Calculated properties

Calculations on CdZnSeTe (R3m) with Stillinger-Weber (force field) yield a conventional cell volume (hexagonal axes) of 336.9 Å³, a number of formula units Z of 3 and a volume per atom of 28.07 Å³.
Calculations on Al3GaN3As (No. 6) with GGA-PBEsol yield a unit cell volume of 105.2 Å³ and a number of atoms in the cell of 8.
With GGA-PBEsol, we obtain for the rubidium platinum carbide Rb2PtC2 (No. 164) a cell volume V (Z = 1) of 128.6 Å³.
With GGA-PBE, we obtain for intermetallic U2IrGa3 (No. 51) a volume of the unit cell (Z = 2) of 221.0 Å³.
With r2SCAN meta-GGA, we obtain for intermetallic V6Cu7Al (No. 12) a unit cell volume (Z = 4) of 712.3 Å³.
With r2SCAN meta-GGA, we obtain for TaNbW (I4mm) a conventional cell volume (Z = 2) of 103.4 Å³.
Calculations on ScSe2 (C2/m) with r2SCAN meta-GGA yield a unit cell volume of 293.6 Å³, a number of atoms in the cell of 12 and a volume per atom of 24.47 Å³.
Calculations on the yttrium gallium phosphide Y2GaP3 (No. 156) with r²SCAN+rVV10 yield a unit cell volume (Z = 13) of 1711 Å³.
With PET-OMAD-S (machine-learned potential), we obtain for AgAlSiTe2Se2 (P1) a volume of the unit cell of 571.7 Å³ and a number of formula units Z of 3.
Calculations on the yttrium silver sulfide YAgS2 (No. 113) with r2SCAN meta-GGA yield a volume of the unit cell (8 atoms) of 175.3 Å³.
Calculations on ordered Hf0.25Zr0.75O2 (No. 121) with GGA-PBEsol yield a unit cell volume (24 atoms) of 264.9 Å³.
Calculations on YCoNi3Sn (P2/m) with HSE06 hybrid DFT (remark: doubtful: a missing or small moment may come from starting with too little spin, or none) yield a cell volume of 89.25 Å³, a number of atoms in the cell of 6 and a volume per atom of 14.87 Å³.
With GGA-PBEsol, we obtain for the scandium aluminum oxide ScAlO3 (No. 167) a unit cell volume (hexagonal axes) of 282.6 Å³, a number of formula units Z of 6 and a volume per atom of 9.420 Å³.
Calculations on Ga2In2AsSb3 (Pm) with MACE-MPA-0 (machine-learned potential) yield a unit cell volume of 251.0 Å³, a number of formula units Z of 1 and a volume per atom of 31.38 Å³.
With HSE06 hybrid DFT, we obtain for CoWP2 (P63/mmc) a unit-cell volume (Z = 2) of 102.9 Å³ and a volume per atom of 12.87 Å³.
With r²SCAN+rVV10, we obtain for SiTeS (No. 14) a unit cell volume (Z = 4) of 349.6 Å³ and a volume per atom of 29.13 Å³.
With GGA-PBEsol, we obtain for intermetallic Co3Ag (No. 221) a cell volume V (Z = 1) of 47.90 Å³.
Calculations on face-centered cubic Pd with DFT-LDA yield a unit cell volume (4 atoms) of 56.72 Å³.
Calculations on the barium tantalum arsenide Ba2TaAs3 (No. 63) with r²SCAN+rVV10 yield a cell volume of 677.0 Å³ and a number of atoms in the cell of 24.
With r2SCAN meta-GGA, we obtain for intermetallic Ir3RhAl12 (No. 44) a volume of the conventional unit cell of 487.7 Å³, a number of formula units Z of 2 and a volume per atom of 15.24 Å³.
With GGA-PBEsol, we obtain for the cesium silver lead bromide CsAgPb2Br6 (No. 123) a cell volume V (10 atoms) of 387.1 Å³.
Calculations on Al4PAs2Sb (No. 111) with GGA-PBEsol yield a volume of the unit cell of 189.4 Å³ and a number of atoms in the cell of 8.
Calculations on V3Cr4 (R-3) with r2SCAN meta-GGA yield a conventional cell volume (hexagonal axes, 42 atoms) of 503.2 Å³.
With PET-OMat-S (machine-learned potential), we obtain for the yttrium lutetium vanadium oxide YLuV2O8 (No. 82) a volume of the conventional unit cell of 284.8 Å³, a number of atoms in the cell of 24 and a volume per atom of 11.87 Å³.
Calculations on intermetallic AgCo4NiGa2 (No. 166) with GGA-PBEsol yield a unit-cell volume (hexagonal axes) of 282.2 Å³ and a number of atoms in the cell of 24.
Calculations on Sb4Te (No. 166) with r²SCAN+D4 yield a cell volume (hexagonal axes, Z = 12) of 1869 Å³.
Calculations on the hafnium telluride HfTe (No. 109) with MS-PBEl yield a volume of the unit cell (8 atoms) of 184.1 Å³.
With r²SCAN+U, we obtain for MnSr3Si2O8 (No. 164) a unit cell volume (Z = 1) of 184.4 Å³.
With r2SCAN meta-GGA, we obtain for CaIrAl5Ga (P4mm) a volume of the conventional unit cell of 150.7 Å³ and a number of formula units Z of 1.
Calculations on La4Ba2Sb3O2 (No. 139) with WC yield a volume of the unit cell (22 atoms) of 657.4 Å³.
Calculations on the scandium copper indium oxide ScCu3In2O6 (No. 12) with SevenNet-0+D3(BJ) (machine-learned potential) yield a volume of the conventional unit cell of 325.6 Å³ and a number of formula units Z of 2.
With GGA-PBEsol, we obtain for Sn4S5Te2Se (Cm) a conventional cell volume of 621.1 Å³ and a number of formula units Z of 2.